First-principles data

Formula  Symmetry  System  Method  Remark  Result
As4 S1 Y5  Immm, orthorhombic  -  r²SCAN  -  mean Bader charge (Y) 1.82 e; mean Bader charge (As) -1.88 e; mean Bader charge (S) -1.55 e
hafnium copper silicide (HfCu<sub>2</sub>Si<sub>2</sub>)  I4/mmm, tetragonal  -  r²SCAN  -  volume 14.0 Å³/atom
gold indium telluride (AuIn<sub>3</sub>Te<sub>5</sub>)  P1, triclinic  -  r²SCAN+rVV10  -  magnetic moment 0.00 μB/atom
calcium gold antimonide (Ca<sub>2</sub>AuSb)  Fm-3m, cubic  -  r²SCAN+rVV10  -  volume 25.8 Å³/atom
Sr6YSc(BO3)6  R-3  at 300 K  r²SCAN  -  lattice thermal conductivity 1.6 W/(m K); isotopically pure lattice thermal conductivity 1.6 W/(m K); lattice thermal conductivity in 100 nm grains 1.4 W/(m K); lattice thermal diffusivity 0.73 mm²/s; isochoric heat capacity 2.25 MJ/(m³ K); heat capacity weighted anharmonic linewidth percent of frequency 3.1
orthorhombic perovskite lanthanum indate  -  -  revPBE  -  formation energy -2.33 eV/atom
film of CdTe(100) on HgCdTe<sub>2</sub>(001) [zincblende (100)]  -  -  r²SCAN+rVV10 with HSE06 band edges  not checked against measurements  valence offset (film less substrate) -0.23 eV; conduction offset (film less substrate) 0.63 eV
TiWRu<sub>4</sub>Al<sub>2</sub> intermetallic  P4/mmm, tetragonal  -  AM05  -  theoretical band gap 0.00 eV
Cs<sub>2</sub>ZrF<sub>6</sub> (cesium hexafluorozirconate)  P-3m1, trigonal  -  r²SCAN  -  electron Frohlich coupling 16.3; hole Frohlich coupling 30.5; mean longitudinal polar phonon 31 meV
Co<sub>5</sub>Al<sub>4</sub>Pb intermetallic  P4/mmm, tetragonal  -  PBEsol+DMFT  -  largest lasting moment of a d shell in the paramagnet 0.269 μB; largest instantaneous moment of a d shell 1.356 μB; mass enhancement of the quasiparticles 1.510
Cs1 Ge1 Sb1  P6<sub>3</sub>mc, hexagonal  -  MACE-MPA-0 (machine-learned potential)  -  bulk modulus 33 GPa
Ba4 Li1 O12 Sb3  Im-3m, cubic  -  G0W0 from r²SCAN  -  theoretical band gap by G0W0 4.05 eV
beta-gallium(III) selenide  -  for T = 300 K  r²SCAN  -  median free path (heat carriers) 81 nm; median speed (heat carriers) 1.9 km/s; median lifetime (heat carriers) 39 ps
barium platinum silicide (BaPt<sub>2</sub>Si<sub>2</sub>)  Fddd, orthorhombic  -  r²SCAN  -  states at Fermi level with spin-orbit coupling 0.49 per eV per atom
sodium cobalt hafnium fluoride (Na<sub>2</sub>CoHfF<sub>8</sub>)  Cmmm, orthorhombic  -  r²SCAN+U shifted to the HSE06 gap  -  refractive index at 589 nm (along a) 1.46; refractive index at 589 nm (along b) 1.43; refractive index at 589 nm (along c) 1.46
Ge1 In1 La1 S4  P2<sub>1</sub>, monoclinic  fluorine-for-sulfur substitution, 2a position with (x, y, z) = (0.01, 0.26, 0.78)  HSE  -  transition level above valence band (+1/-1) 0.97 eV; transition level below conduction band (+1/-1) 1.20 eV
RbScCr2O8  C2/m  electrons  r²SCAN + spin-orbit coupling  -  Seebeck coefficient at 600 K (doping 1e+18 per cm³) -696 μV/K; Seebeck coefficient at 600 K (doping 1e+19 per cm³) -498 μV/K; Seebeck coefficient at 600 K (doping 1e+20 per cm³) -305 μV/K; Seebeck coefficient at 600 K (doping 1e+21 per cm³) -141 μV/K
Sm-Pd-Bi compound SmPd2Bi  Fm-3m, #225  compare: mixture  RPBE against the same mixture  -  energy in RPBE above the mixture of its competing phases 75 meV per atom
Li2 Na1 S2 Se2 V1  Cmm2, orthorhombic  -  r²SCAN  -  formation energy -1.18 eV/atom
ReIrGa<sub>2</sub> intermetallic  Fm-3m, cubic  -  r²SCAN  -  density 15.35 g/cm³; energy above competing phases 369 meV/atom; cohesive energy 5.09 eV/atom; states at Fermi level 0.92 per eV per atom
platinum vanadium oxide (PtVO<sub>4</sub>)  Cmmm, orthorhombic  -  r²SCAN  -  volume 10.3 Å³/atom
Cd3ZnSe4  P-43m  -  r²SCAN  -  mean static permittivity 9.8; mean polar phonon 26 meV; mean phonon 16 meV
Ba3 Cu2 K2 S10 Sb2  C2/m, monoclinic  -  HSE  -  electronic permittivity 5.30; refractive index 2.30; birefringence 0.277; reflectance below the gap 0.156; electronic polarisability 66.9 Å³ per formula unit
amorphous SiO2/largely crystalline HfO2 with an oxide layer of 75% Sr and 25% Sn  -  -  r²SCAN with HSE06's opening  a learned potential made the glass  theoretical slab gap 4.244 eV